First-principles data

r²SCAN+D3(BJ)-ATM gives monoclinic CsKCdO2 in C2/m (remark: doubtful) a relative permittivity εr (electronic contribution, averaged over directions) of 3.589 and an orientationally averaged refractive index in the long-wavelength limit of 1.895.
DFT (PBEsol) predicts that trigonal In4Al2As3P3 in P3m1 (remark: doubtful) has a relative permittivity εr (electronic contribution, averaged over directions) of 10.96, a directionally averaged lattice thermal conductivity κL at 300 K of 18.89 W/m·K, a phonon thermal conductivity perpendicular to the c-axis at 300 K of 21.89 W/m·K, a κL along the c axis at 300 K of 12.90 W/m·K, a κl,avg (300 K, no isotope scattering) of 18.93 W/m·K and an orientationally averaged refractive index in the long-wavelength limit of 3.311.
DFT (PBEsol) gives monoclinic BiSbSiO5 in Cm a relative permittivity εr (electronic contribution, averaged over directions) of 4.931 and an orientationally averaged refractive index in the long-wavelength limit of 2.220.
DFT (PBEsol) predicts that In2AlGa3P6 in P1 has a relative permittivity εr (electronic contribution, averaged over directions) of 10.46 and an orientationally averaged refractive index in the long-wavelength limit of 3.234.